Compound & Symmetry & System & Method & Remark & Surface energy [J/m²] \\
\hline
kesterite ZnAg₂GeS₄ & I-4 & (110)-oriented surface & r2SCAN+rVV10 & - & 0.71 \\
AlSb & Cm & (010)-oriented surface, 9.6 Å thick & WC & doubtful: it includes the strain energy of another functional's geometry & 0.39 \\
Hf2RuSi2 & P4/mbm & (100) surface, 12.5 Å film & HSE12s & doubtful: it includes the strain energy of another functional's geometry & 2.57 \\
Ti₄Hg₃PbO₁₂ & Im-3 & (100)-oriented surface & DFT (r2SCAN) & - & 1.38 \\
ScO & Pmmn & (101)-oriented surface & DFT-PBEsol & - & 0.88 \\
Ca2Al3Si5 & Pm & (101) surface & DFT (r2SCAN) & - & 0.88 \\
ordered Cs₀.₅Rb₀.₅ZnP & P-3m1 & (11-20)-oriented surface, 10.2 Å thick & DFT (r2SCAN) & - & 0.40 \\
HfWRe2N6 & Cmcm & (312) surface & DFT (r2SCAN) & - & 2.62 \\
ordered InSb₀.₅As₀.₅ & I-42d & (102)-oriented surface & r2SCAN+rVV10 & - & 0.61 \\
Mg2Ni2Ga & C2/c & (111) surface, no spin & DFT (r2SCAN) & - & 1.33 \\
Rh₂Y₃Si₃ & Cmcm & (010)-oriented surface, terminated by 2 Y, with 2 Si beneath & DFT (r2SCAN) & - & 1.11 \\
InZn₂AgS₄ & I-4 & (103)-oriented surface & DFT (r2SCAN) & - & 0.57 \\
Hf₄InN₃ & P6₃/mmc & (0001)-oriented surface & DFT (LDA) & - & 2.03 \\
alpha-CuI₂O₆ & - & (10-1)-oriented surface & r2SCAN+U & - & 0.36 \\
Cu₃Mn & Pm-3m & (100)-oriented surface & DFT (r2SCAN) & - & 1.57 \\
RuMnV₂ & P4/mmm & (102)-oriented surface, RuMnV2-terminated, with RuMnV2 beneath & DFT (r2SCAN) & - & 2.43 \\
RuMo₃ & Pm-3n & (211)-oriented surface & DFT (r2SCAN) & - & 3.02 \\
SnBeP₂ & I-42d & (100)-oriented surface & DFT (r2SCAN) & - & 0.99 \\
Ga2Te3 & C2221 & (001) surface & r2SCAN+rVV10 & - & 0.48 \\
CdCu₂SiTe₂S₂ & Fmm2 & (001)-oriented surface & DFT (r2SCAN) & - & 0.33 \\
InRuSc₂ & Fm-3m & (111)-oriented surface & DFT (r2SCAN) & - & 1.46 \\
GaZn₃Cu & Cmcm & (100)-oriented surface, 8.6 Å thick & PET-OMat-S (machine-learned potential) & - & 0.71 \\
HfNb2WN4 & P-6m2 & (11-20) surface, 5.9 Å film & r2SCAN+SOC & doubtful: it includes the strain energy of another functional's geometry & 2.25 \\
BiAgOSe & P4/nmm & (101)-oriented surface, 7.3 Å thick & hybrid DFT (HSE06) & - & 0.52 \\
ZnAg₄Sc₅ & P4/mmm & (110)-oriented surface, ZnAg4Sc5-terminated, with ZnAg4Sc5 beneath & DFT (r2SCAN) & - & 1.29 \\
Al₈Mo₂Nb & C2/m & (100)-oriented surface, 13.6 Å thick & r2SCAN+D3(BJ)-ATM+SOC & doubtful: it includes the strain energy of another functional's geometry & 2.43 \\
Fe₃La₂ & P-3m1 & (10-10)-oriented surface, 3.5 Å thick & DFT (r2SCAN) & doubtful: it includes the strain energy of another functional's geometry & 1.29 \\
GaPSe₂S₂ & P222 & (011)-oriented surface & DFT (r2SCAN) & perhaps lowered by a distortion & 0.25 \\
CdDyCsTe₃ & Cmcm & (010)-oriented surface, another termination & r2SCAN+rVV10 & may be polar & 0.63 \\
CoSbTe & Pmn2₁ & (110)-oriented surface, spin-paired calculation & DFT (r2SCAN) & - & 0.66 \\
Mo₂LaSbO₉ & C2/c & (10-1)-oriented surface, Sb-terminated, with half a layer of O, O, O, Mo, half a layer of O and MoO beneath & DFT (r2SCAN) & - & 0.38 \\
AcNaPo₂ & R-3m & (11-20)-oriented surface, 4.8 Å thick & PET-MAD-S 1.6 (machine-learned potential) & - & 0.49 \\